Calculated properties

At the Boltzmann equation in r2SCAN level, delafossite CuRhO2 (R-3m) (temperature: 300) shows a Tr(κL)/3 (r2SCAN, T = 300 K) of 74.4 W m-1 K-1.
According to Boltzmann equation in r2SCAN, CoPS (Pmn21) (temperature: 300) has a Tr(κL)/3 (r2SCAN, T = 300 K) of 68.1 W m-1 K-1.
When F2Mg (P42/mnm) is measured, the thermal conductivity is 14.7 W/(m K) (polycrystal, hot-pressed). At the Boltzmann equation in r2SCAN level, F2Mg (Pa-3) (temperature: 300) shows a Tr(κL)/3 (r2SCAN, T = 300 K) of 9.76 W m-1 K-1.
At the Boltzmann equation in r2SCAN level, Li3WO3N (P63mc) (temperature: 300) shows a Tr(κL)/3 (r2SCAN, T = 300 K) of 12.5 W m-1 K-1, a minimum principal component of κph(300 K) from the BTE at the r²SCAN level of 10.10 W m-1 K-1, a κph anisotropy ratio (max/min, 300 K, r2SCAN-BTE) of 1.73, a mean phonon Γ/ω at 300 K (r2SCAN BTE) of 1.5 % and a fractional contribution of intermode tunnelling to κph at T = 300 K from the phonon Boltzmann equation in r2SCAN of 3 %.